{"compound": "Li2CaMgF6", "space_group": "P21", "method": "DFT (r2SCAN)", "formation energy per atom [eV atom⁻¹]": -3.6}
{"compound": "TiSiN", "space_group": "I-4m2, #119", "method": "DFT (r2SCAN)", "formation energy per atom [eV atom⁻¹]": -0.6}